We ran MACE-MPA-0 (machine-learned potential) on Cd2SiO4 (#139) and found that its cell volume V (14 atoms) is 151.9 Å³.